Calculations on C15H17NO3 (P21) with r²SCAN+rVV10 yield an energy separation between the two highest valence bands of 0.00 eV. Calculations on CsZnAs (P-6m2, No. 187) with r²SCAN+rVV10 yield an energy separation between the two highest valence bands of 0.00 eV. Calculations on CaAgScS<sub>3</sub> (P2<sub>1</sub>/m, No. 11) with DFT (r2SCAN) yield an energy separation between the two highest valence bands of 0.66 eV. Calculations on AuIrS<sub>2</sub> (C2/c, No. 15) with DFT (r2SCAN) yield an energy separation between the two highest valence bands of 0.55 eV. Calculations on CsInAl2Br8 (R-3) with r²SCAN+rVV10 yield an energy separation between the two highest valence bands of 0.86 eV. With r²SCAN+rVV10, we obtain for SbF3 (Ama2) an energy separation between the two highest valence bands of 0.26 eV. Calculations on PbAu<sub>2</sub>S<sub>4</sub> (I4<sub>1</sub>/a, No. 88) with DFT (r2SCAN) yield an energy separation between the two highest valence bands of 0.23 eV. With DFT (r2SCAN), we obtain for TlGaTeO<sub>6</sub> (P-31c, No. 163) an energy separation between the two highest valence bands of 0.00 eV. With r²SCAN+rVV10, we obtain for RbNa(NH<sub>2</sub>)<sub>2</sub> (Pnma, No. 62) an energy separation between the two highest valence bands of 0.00 eV. Calculations on CsRb<sub>2</sub>Bi<sub>2</sub>Cl<sub>9</sub> (P-3m1, No. 164) with r²SCAN+rVV10 yield an energy separation between the two highest valence bands of 1.03 eV. With r²SCAN+rVV10, we obtain for C<sub>11</sub>H<sub>10</sub>N<sub>4</sub> (P-1, No. 2) an energy separation between the two highest valence bands of 0.10 eV. With r²SCAN+rVV10, we obtain for C<sub>14</sub>H<sub>8</sub>O<sub>3</sub> (C2/c, No. 15) an energy separation between the two highest valence bands of 0.00 eV. With DFT (r2SCAN), we obtain for BiSc2NbO8 (Cmmm) an energy separation between the two highest valence bands of 0.51 eV. With r²SCAN+rVV10, we obtain for Cs<sub>2</sub>AgVSe<sub>4</sub> (Fddd, No. 70) an energy separation between the two highest valence bands of 0.00 eV. Calculations on ScTaO4 (Pnc2) with DFT (r2SCAN) yield an energy separation between the two highest valence bands of 0.01 eV. Calculations on Rb<sub>7</sub>Cu<sub>3</sub>O<sub>8</sub> (P1, No. 1) with DFT (r2SCAN) yield an energy separation between the two highest valence bands of 0.02 eV.